First-principles data

compound & symmetry & theory & distance to the next valence band [eV] \\
\hline
Ni(SeO3)2 & P21/c & r²SCAN+U & 0.00 \\